Computed values

We ran GGA-PBEsol on YCd2 [P6/mmm] and found that its E_form is -0.4 eV/atom. We ran HSE06 hybrid DFT on Zn5OS4 [P1] and found that its calculated band gap is 2.8 eV. We ran r2SCAN meta-GGA on Rb2Li2SiO4 [P-1] and found that its incompressibility is 52 GPa. We ran r2SCAN meta-GGA on W2RuPt [P4/mmm] and found that its c33 is 545.2 GPa, its c44 is 216.6 GPa, its Poisson's ratio νH in the Hill approximation is 0.271, its longitudinal wave velocity of the polycrystalline aggregate is 5.547 km/s, its speed of sound (shear waves, polycrystal) is 3.107 km/s and its ΘD (elastic) is 417.5 K.